| Formula | Space group | Functional | Result |
|---|---|---|---|
| ScZnAlC₂ | P4̄m2 | MACE-MPA-0 (machine-learned potential) | unit cell volume 67.75 Å³; number of atoms in the cell 5; volume per atom 13.55 Å³ |
| Cd6Te5S | P31m | r2SCAN+rVV10 | unit cell volume 393.7 Å³; number of formula units Z 1; volume per atom 32.81 Å³ |
| HfSiSe | P4/nmm | r2SCAN+rVV10 | unit cell volume 107.9 Å³; number of atoms in the cell 6; volume per atom 17.98 Å³ |
| V2CrCo3Ga2 | Pn-3m | r2SCAN | unit cell volume 190.7 Å³; number of formula units Z 2; volume per atom 11.92 Å³ |
| MnB₂O₄ | I4₁22 | r2SCAN+U+rVV10 | unit cell volume (28 atoms) 227.1 Å³ |
| HgSeO₂F | P1̄ | r2SCAN+rVV10 | unit cell volume 188.6 Å³; number of atoms in the cell 10 |
| CaRu₂GeP | I4mm | LDA | unit cell volume (Z = 2) 163.4 Å³ |
| MgHg₃Se₄ | P4̄3m | r2SCAN | unit cell volume 230.1 Å³; number of formula units Z 1; volume per atom 28.76 Å³ |